Simulation summary

| Crystal | Theory | Remark | Result | experimental value |
|---|---|---|---|---|
| Mo(110) on Mg-ended KMgF3(001) (cubic perovskite structure) | r²SCAN+rVV10 with HSE06 band edges | - | electron barrier 3.94 eV | - |
| cubic zinc sulfide (110) contacted by FeAl6 (001) | r²SCAN+rVV10 with HSE06 band edges | this method failed a lab check: a barrier's change between two metals on one substrate | electron barrier 1.31 eV; hole barrier 2.09 eV | - |
| platinum digermanide/diamond (111) interface | r²SCAN with HSE06 band edges | this method failed its lab check | electron barrier 4.46 eV; hole barrier 0.84 eV | - |
| sodium fluoride (110) with a niobium (110) overlayer | r²SCAN+rVV10 with HSE06 band edges | - | electron barrier 2.11 eV | - |
| Er3Si5(11-21)/Si(001) interface | hybrid DFT (HSE06) | an idealized interface; the same calculation in r2SCAN failed its lab check | electron barrier 0.77 eV; hole barrier 0.38 eV | - |
| monolayer WSSe (Se side down) supported on vanadium ditelluride | r²SCAN+rVV10 with HSE06 band edges | this method failed a lab check: a barrier's change between two contacts, against spectra | electron barrier 1.486 eV; hole barrier 0.444 eV | - |
| Cs2HgO2 (110) contacted by monoclinic molybdenum ditelluride (001) | r²SCAN+rVV10 with HSE06 band edges | this method failed a lab check: a barrier's change between two metals on one substrate | electron barrier 2.66 eV; hole barrier 0.75 eV | - |
| P63/mmc Ru(10-10) on P63/mmc InGaO3(0001) | r²SCAN+rVV10 with HSE06 band edges | this method failed a lab check: a barrier's change between two metals on one substrate | electron barrier 0.08 eV; hole barrier 3.22 eV | - |
| AgZn/CdZnTe2 (110) interface | r²SCAN with HSE06 band edges | this method failed its lab check | electron barrier 0.64 eV; hole barrier 0.84 eV | - |
| Na(110) on SrF2(111) (fluorite structure) | r²SCAN+rVV10 with HSE06 band edges | - | electron barrier 1.64 eV | - |
| gadolinium scandate (001) contacted by V3B4 (001) | r²SCAN+rVV10 with HSE06 band edges | this method failed a lab check: a barrier's change between two metals on one substrate; 4f levels left out | electron barrier 2.53 eV; hole barrier 3.75 eV | - |
| Fm-3m Al(100) on Fm-3m NaI(100) | r²SCAN+rVV10 with HSE06 band edges | this method failed a lab check: a barrier's change between two metals on one substrate | electron barrier 2.37 eV; hole barrier 2.10 eV | - |
| P63/mmc Zn(0001) on R-3m KNdS2(10-14) | r²SCAN+rVV10 with HSE06 band edges | this method failed a lab check: a barrier's change between two metals on one substrate; 4f levels left out | electron barrier 0.802 eV; hole barrier 2.27 eV | - |
| vanadium aluminum carbide/H-terminated diamond (100) interface | r²SCAN with HSE06 band edges | this method failed its lab check | electron barrier 4.87 eV; hole barrier 0.43 eV | - |
| strontium fluoride (111) contacted by actinium (111) | r²SCAN+rVV10 with HSE06 band edges | this method failed a lab check: a barrier's change between two metals on one substrate | electron barrier 1.32 eV; hole barrier 7.75 eV | - |
| P63/mmc AuSn(10-11) on Amm2 La4O4Se3(010) | r²SCAN+rVV10 with HSE06 band edges | this method failed a lab check: a barrier's change between two metals on one substrate | electron barrier 1.33 eV; hole barrier 0.897 eV | - |
| a-Y0.6B0.4O1.29N0.14/4H-SiC heterojunction | r²SCAN with hybrid band edges | a learned potential made the glass; this method failed a lab check: barrier for electrons | electron barrier 0.971 eV | - |
| monolayer MoSi2N4 supported on scandium (0001) | r²SCAN+rVV10 with HSE06 band edges | this method failed a lab check: a barrier's change between two contacts, against spectra | electron barrier -0.118 eV; hole barrier 2.495 eV | - |
| Nb3Pt on ZnO(10-10) | r²SCAN with HSE06 band edges | this method failed its lab check | electron barrier -0.04 eV; hole barrier 2.54 eV | - |
| TiZn2 on Ge(001) | r²SCAN with HSE06 band edges | this method failed its lab check | electron barrier 0.49 eV; hole barrier 0.17 eV | - |
| ZrW2/AlGaN2 (10-10) interface | r²SCAN with HSE06 band edges | this method failed its lab check | electron barrier 1.51 eV; hole barrier 2.67 eV | - |
| Mn5Si3/silicon (111) interface | r²SCAN with HSE06 band edges | this method failed its lab check | electron barrier 0.61 eV; hole barrier 0.51 eV | - |
| vanadium/gallium arsenide (100) interface | r²SCAN with HSE06 band edges | this method failed a lab check: a barrier's change between two contacts on one III–V crystal; this method failed a lab check: a barrier's change between two nitrides or other such compounds on Si or Ge | electron barrier 0.76 eV; hole barrier 0.47 eV | V on GaAs: Schottky barrier for electrons = 0.8 eV (film, 1e+16 carriers per cm³, MOCVD-grown GaAs, metal deposited in UHV, I-V) |
| thorium dioxide (111) with a gallium (010) overlayer | r²SCAN+rVV10 with HSE06 band edges | - | electron barrier 2.92 eV | - |
| RbErS2 (10-14) contacted by zirconium trialuminide (101) | r²SCAN+rVV10 with HSE06 band edges | this method failed a lab check: a barrier's change between two metals on one substrate; 4f levels left out | electron barrier 0.73 eV; hole barrier 2.43 eV | - |
| hafnium disilicide/3C-SiC (100) interface | r²SCAN with HSE06 band edges | this method failed its lab check | electron barrier 0.32 eV; hole barrier 1.90 eV | - |
| Fm-3m Pt(110) on P21/m Y2S3(10-1) | r²SCAN+rVV10 with HSE06 band edges | this method failed a lab check: a barrier's change between two metals on one substrate | electron barrier 1.34 eV; hole barrier 1.00 eV | - |
| barium sulfide (100) contacted by platinum (100) | r²SCAN+rVV10 with HSE06 band edges | this method failed a lab check: a barrier's change between two metals on one substrate | electron barrier 1.19 eV; hole barrier 1.88 eV | - |
| Ag on In2AsP(001) | r²SCAN with HSE06 band edges | this method failed a lab check: a barrier's change between two contacts on one III–V crystal; this method failed a lab check: a barrier's change between two nitrides or other such compounds on Si or Ge | electron barrier -0.0267 eV; hole barrier 0.777 eV | - |
| Ti4P3/SiGe (100) interface | r²SCAN with HSE06 band edges | this method failed its lab check | electron barrier 0.61 eV; hole barrier 0.43 eV | - |
| Pd3Pb on AlGaN2(0001) | r²SCAN with HSE06 band edges | this method failed its lab check | electron barrier 1.75 eV; hole barrier 2.43 eV | - |
| monolayer MoSSe (Se side down) on Au(111) | r²SCAN+rVV10 with HSE06 band edges | this method failed a lab check: a barrier's change between two contacts, against spectra | electron barrier 0.924 eV; hole barrier 1.02 eV | - |